Calculated properties

hexagonal Ta4GeC2As (space group No. 187); r2SCAN; real part ε_1 of the complex permittivity for 633 nm light -2.5; absorptive part ε_2 of the complex permittivity for 633 nm light 28
tetragonal Mg3CaSiN4(110) (space group No. 88), terminated by N over Ca, Ca and N; r2SCAN; γ_surf 1.68 J/m²
orthorhombic Zn10Ni2La (space group No. 69); r2SCAN; EFG V_zz (La) -9.42 ×10²¹ V/m²; electric field gradient asymmetry η at the lanthanum nucleus 0.83; abs(C_Q) for La 46.9 MHz; highest ν_NQR(La) 9.31 MHz; EFG V_zz (Ni) -2.10 ×10²¹ V/m²; electric field gradient asymmetry η at the nickel nucleus 0.63
tetragonal CdZnTe2(001) [zincblende (100)] covered by rutile-type IrO2(110); r2SCAN+rVV10 (remark: this method failed a lab check: work of separation); work of separation 0.970 J/m²
tetragonal Bi2Sc2La2P (space group No. 139); r2SCAN+rVV10; B_0 64 GPa
BeSnAsP (space group I212121); r2SCAN; elastic constant C44 61.6 GPa; elastic constant C55 61.3 GPa; elastic constant C66 64.7 GPa
orthorhombic IrYGe2 (space group No. 71); r2SCAN; axial strain ε_a (%) at a volume strain of 1% 0.35; relative change in lattice constant b (%) for a volume expansion of 1% 0.30; percentage lattice strain Δc/c at 1% volume dilatation 0.35
CsCl-type IrTi(110), terminated by IrTi over IrTi; r2SCAN; isotropic surface stress f (tensile positive) 5.1 N/m